{"formula": "tetragonal Pd₁₂CuSn₃", "sg": "No. 123", "xc": "r2SCAN+SOC", "N(E) within ~0.4 eV of E_F [states/eV per atom]": 0.649}
{"formula": "rhombohedral PtBi₂Se", "sg": "No. 166", "xc": "r2SCAN meta-GGA", "N(E) within ~0.4 eV of E_F [states/eV per atom]": 0.466}
{"formula": "cubic MgTi₂O₄", "sg": "No. 227", "xc": "r2SCAN meta-GGA", "N(E) within ~0.4 eV of E_F [states/eV per atom]": 0.437, "spin polarization near the Fermi level [%]": 77.35, "maximum local spin moment [μB]": 0.811}
{"formula": "Ga2BNAs2", "sg": "Cm", "xc": "r2SCAN meta-GGA", "N(E) within ~0.4 eV of E_F [states/eV per atom]": 0.076, "highest Γ-point phonon frequency of the simulation cell [cm⁻¹]": 644.0}
{"formula": "Mn4BC", "sg": "I422", "xc": "DFT (PBEsol)", "N(E) within ~0.4 eV of E_F [states/eV per atom]": 1.133, "highest Γ-point phonon frequency of the simulation cell [cm⁻¹]": 643.2}
{"formula": "cubic Ca₂Rh₆B", "sg": "No. 225", "xc": "HISS", "N(E) within ~0.4 eV of E_F [states/eV per atom]": 0.439}
{"formula": "cubic TiTa₆W", "sg": "No. 200", "case": "Mo_W, 1 out of 4", "xc": "HSE06 hybrid DFT", "N(E) within ~0.4 eV of E_F [states/eV per atom]": 0.649}
{"formula": "FePt", "sg": "Fddd", "observed": "FePt (CuAuI type, P4/mmm): ordered moment 2.8 μB (for Fe, 300 K, atomically ordered)", "xc": "DFT-LDA", "N(E) within ~0.4 eV of E_F [states/eV per atom]": 1.099, "spin polarization near the Fermi level [%]": -40.23, "maximum local spin moment [μB]": 2.783}